DFT results

| Compound | Space group | Method | Result |
|---|---|---|---|
| MoCrAs2 | Imm2 | DFT-r2SCAN | conventional cell volume 126.6 Å³; number of atoms in the cell 8 |
| Ag2MgSiS4 | Pmn2_1 | PET-OMAD-S (machine-learned potential) | unit cell volume 336.4 Å³; number of atoms in the cell 16 |
| TaNbC | Cm | DFT-HSE06 | unit cell volume 247.7 Å³; number of formula units Z 6; volume per atom 13.76 Å³ |
| zincblende titanium(IV) carbide | - | MACE-MPA-0 (machine-learned potential) | unit cell volume 104.6 Å³; number of atoms in the cell 8 |